DFT results

With DFT-r2SCAN, we obtain for hexagonal GaZnLi (P-6m2, hexagonal) a formation enthalpy of -0.24 eV atom⁻¹. Calculations on monoclinic Bi2Rh (C2/m, monoclinic) with r²SCAN+rVV10 yield a formation enthalpy of 0.13 eV atom⁻¹.